First-principles data

the study of a defect (r2SCAN, along one configuration coordinate) gives Cd on Al's site in Al17O21N3 in P1 a full width at half height of the defect luminescence band at 300 K of 0.76 eV and a Huang-Rhys factor of the defect of 14.9.
the study of a defect (r2SCAN, along one configuration coordinate) predicts that substitutional Co on the Al site (Co_Al) in yttrium aluminium monoclinic (Y4Al2O9) has a full width at half height of the defect luminescence band at 300 K of 0.68 eV and a Huang-Rhys factor of the defect of 15.3.